When NiMn2O4 (space group P2/m, #10) is calculated with r2SCAN+U, the crystal density is 5.06 g/cm³ and the energy above the lowest-energy combination of other phases is 72 meV/atom.
When Nb3RuMo4 (space group P4/mmm, #123) is calculated with r2SCAN, the crystal density is 9.767 g/cm³, the average nearest-neighbor distance ⟨dNN⟩ is 2.752 Å, the a-axis length is 3.190 Å, the lattice constant c is 12.76 Å and the avg. NN distance at the Ru site (8 neighbors) is 2.727 Å.
When Hf–La–Ti–O glass (22.4 at.% Hf, 6.5 at.% La, 5.5 at.% Ti and 65.6 at.% O) is calculated with r2SCAN+rVV10 (remark: a learned potential made the glass), the volumetric mass density is 7.99 g/cm³.
We ran r2SCAN+rVV10 on Cu2HgGeTe2Se2 (space group C2) and found that its crystal density is 6.63 g/cm³, its energy above the lowest-energy combination of other phases is 21 meV/atom and its E_coh per atom is 3.12 eV atom⁻¹.
We ran PBEsol on IrCd4 (space group Ccce, #68) and found that its crystal density is 9.182 g/cm³, its average nearest-neighbor distance ⟨dNN⟩ is 2.694 Å, its a-axis length is 6.229 Å, its cell parameter along the b axis is 11.97 Å, its lattice constant c is 6.227 Å and its average bond length from Cd to its 9 closest atoms is 3.113 Å.
We ran r2SCAN+rVV10 on Zn–Ge–Sn–Al–O glass (23.2 at.% Zn, 11.6 at.% Ge, 4.6 at.% Sn, 2.1 at.% Al and 58.6 at.% O) (remark: a learned potential made the glass) and found that its mass per unit volume is 5.237 g/cm³, its Young modulus is 89.0 GPa, its mean cation coordination number is 4.47, its bond length averaged over all bonds is 1.931 Å and its formation energy relative to the pure elements is -1.75 eV atom⁻¹.
We ran PBEsol on Cs3Sc8Th3Se16 (space group R-3m, #166) and found that its crystal density is 5.72 g/cm³, its energy above the lowest-energy combination of other phases is 34 meV/atom and its DOS(EF) is 0.43 per eV per atom.
When Sc2SnO5 (space group Cmc21) is calculated with r2SCAN+rVV10, the crystal density is 4.53 g/cm³, the energy above the lowest-energy combination of other phases is 58 meV/atom and the E_coh per atom is 6.39 eV atom⁻¹.
We ran r2SCAN on La4GeTe3 (space group Cmmm, #65) and found that its crystal density is 6.23 g/cm³, its energy above the lowest-energy combination of other phases is 1 meV/atom and its DOS(EF) is 0.42 per eV per atom.
When BePb3S4 (space group I-42m, #121) is calculated with r2SCAN, the crystal density is 5.472 g/cm³, the average nearest-neighbor distance ⟨dNN⟩ is 2.418 Å, the a-axis length is 6.204 Å, the lattice constant c is 11.96 Å and the avg. NN distance at the Pb site (4 neighbors) is 2.863 Å.
We ran r2SCAN+rVV10 on Li4P2O8·4H2O (space group P21/c, #14) and found that its crystal density is 2.02 g/cm³, its energy above the lowest-energy combination of other phases is 60 meV/atom and its E_coh per atom is 4.28 eV atom⁻¹.
When GeS glass (atomic ratio Ge:S = 44:56) is calculated with r2SCAN+rVV10 (remark: a learned potential made the glass), the mass per unit volume is 3.313 g/cm³, the Young modulus is 28.505 GPa, the mean coordination number ⟨r⟩ is 2.833, the bond length averaged over all bonds is 2.303 Å and the formation energy relative to the pure elements is -0.211 eV atom⁻¹.
When FrPaO3 (space group Fd-3m) is calculated with r2SCAN, the crystal density is 8.15 g/cm³.
When Ca2TaHfO6 (space group R3, #146) is calculated with PBEsol, the crystal density is 7.066 g/cm³, the average nearest-neighbor distance ⟨dNN⟩ is 2.087 Å, the a-axis length is 5.599 Å, the lattice constant c is 13.91 Å and the avg. NN distance at the Hf site (6 neighbors) is 2.080 Å.
We ran r2SCAN+rVV10 on InSbTe3 (space group P21/m, #11) and found that its crystal density is 6.36 g/cm³, its energy above the lowest-energy combination of other phases is 16 meV/atom, its E_coh per atom is 2.85 eV atom⁻¹ and its DOS(EF) is 0.08 per eV per atom.
We ran r2SCAN on ordered In0.75Ga0.25N (space group I-42m, #121) and found that its crystal density is 6.76 g/cm³, its energy above the lowest-energy combination of other phases is 33 meV/atom and its E_coh per atom is 3.85 eV atom⁻¹.
When Si–Ta–Ti–O glass (15.3 at.% Si, 12.8 at.% Ta, 3.1 at.% Ti and 68.8 at.% O) is calculated with a learned potential, the density (d) is 4.209 g/cm³, the atomic number density is 63.427 atoms/nm³ and the mean cation coordination number is 4.572.
We ran r2SCAN+U on NaVMo2O8 (space group C2/m) and found that its crystal density is 3.74 g/cm³.
When NbTiW4CN5 (space group Pm, #6) is calculated with r2SCAN, the crystal density is 13.00 g/cm³, the average nearest-neighbor distance ⟨dNN⟩ is 2.164 Å, the a-axis length is 5.000 Å, the cell parameter along the b axis is 2.887 Å, the lattice constant c is 8.475 Å and the β (conventional cell) is 90.05 degrees.
We ran rev-vdW-DF2 on Sb2Po2Se (space group R-3m) and found that its crystal density is 7.59 g/cm³, its energy above the lowest-energy combination of other phases is -10 meV/atom and its DOS(EF) is 0.00 per eV per atom.
We ran r2SCAN on glassy CoFeTaCu (atomic ratio Co:Fe:Ta:Cu = 61:20:12:7) (remark: a learned potential made the glass) and found that its mass per unit volume is 10.105 g/cm³, its mean coordination number ⟨r⟩ is 12.5, its bond length averaged over all bonds is 2.574 Å and its formation energy relative to the pure elements is 0.091 eV atom⁻¹.
We ran a learned potential on Si–La–Mg–O–N glass (22.8 at.% Si, 11.8 at.% La, 6.1 at.% Mg, 39.1 at.% O and 20.2 at.% N) and found that its density (d) is 4.105 g/cm³, its atomic number density is 74.089 atoms/nm³ and its mean cation coordination number is 5.061.
We ran a learned potential on amorphous Si82Ta13Mg5 oxynitride with 39% N and found that its density (d) is 3.462 g/cm³, its atomic number density is 76.281 atoms/nm³ and its mean cation coordination number is 4.159.
We ran r2SCAN on Ca2AuCd5 (space group Amm2, #38) (spin-restricted) and found that its crystal density is 7.26 g/cm³, its E_coh per atom is 2.00 eV atom⁻¹ and its DOS(EF) is 0.392 per eV per atom.
We ran r2SCAN on VSbO4 (space group I41md, #109) and found that its crystal density is 5.96 g/cm³ and its E_coh per atom is 5.17 eV atom⁻¹. As measured, VSbO4 (P42/mnm) has a density of 5980 kg/m³.
We ran r2SCAN on Ac2SbN (space group P21/m, #11) and found that its crystal density is 8.08 g/cm³, its energy above the lowest-energy combination of other phases is -63 meV/atom and its E_coh per atom is 5.06 eV atom⁻¹.
When Li3(O2)F (space group P63/mmc, #194) is calculated with rev-vdW-DF2, the crystal density is 2.39 g/cm³ and the energy above the lowest-energy combination of other phases is 27 meV/atom.
When Na2PbSnCl6 (space group R3, #146) is calculated with HSE06, the crystal density is 3.272 g/cm³, the average nearest-neighbor distance ⟨dNN⟩ is 2.730 Å, the a-axis length is 7.335 Å, the lattice constant c is 19.10 Å and the avg. NN distance at the Pb site (6 neighbors) is 2.943 Å.
When MgGa2PbN4 (space group Pmm2, #25) is calculated with r2SCAN, the crystal density is 6.717 g/cm³, the average nearest-neighbor distance ⟨dNN⟩ is 1.992 Å, the a-axis length is 3.338 Å, the cell parameter along the b axis is 6.660 Å, the lattice constant c is 4.749 Å and the avg. NN distance at the Pb site (4 neighbors) is 2.178 Å.
When CsAg (space group Pm-3m) is calculated with r2SCAN, the crystal density is 4.578 g/cm³, the average nearest-neighbor distance ⟨dNN⟩ is 3.842 Å, the a-axis length is 4.437 Å and the avg. NN distance at the Ag site (8 neighbors) is 3.842 Å.
When NH4CuF3 (space group Fdd2, #43) is calculated with r2SCAN+U, the crystal density is 2.93 g/cm³ and the energy above the lowest-energy combination of other phases is 24 meV/atom.
We ran r2SCAN on Mo3Si (space group I4/mcm) and found that its crystal density is 8.75 g/cm³, its E_coh per atom is 5.43 eV atom⁻¹ and its DOS(EF) is 0.668 per eV per atom. As measured, Mo3Si (A15, Pm-3n) has a density of 8.97 g/cm³ (from lattice constants, X-ray).